First-principles data

Crystal  Space group  Functional  Result
beta-LaS$_{2}$  -  r²SCAN  average frequency weighted by the La partial VDOS 112 cm⁻¹; average frequency weighted by the S partial VDOS 225 cm⁻¹
As$_{2}$Cs$_{2}$Ga$_{2}$O  C2/m  HSE  calculated minimum direct energy gap 1.80 eV; calculated band gap in the presence of spin-orbit coupling 1.65 eV